Calculated properties

DFT (r2SCAN) run on CaSm4Pd2Sb [No. 140] (remark: 4f moments left out) finished: magnetization M = 0.00 μB per atom
DFT (r2SCAN) run on ScHCl [R-3m] finished: magnetization M = 0.00 μB per atom
DFT (r2SCAN) run on Ta2MoH2 [I4/mmm] finished: magnetization M = 0.00 μB per atom
DFT (r2SCAN) run on Cs2Al[B(OH)4](OH)4 [P4/n] finished: magnetization M = 0.00 μB per atom
DFT (PBE) run on Be2(HSO4)2(SO4) [No. 5] finished: magnetization M = 0.00 μB per atom
DFT (PBE) run on PbWO4 [No. 152] finished: magnetization M = 0.00 μB per atom
DFT (r2SCAN) run on TiRe2Al [No. 225] finished: magnetization M = 0.00 μB per atom
hybrid DFT (HSE06) run on CaCO3 [R3m] finished: magnetization M = 0.00 μB per atom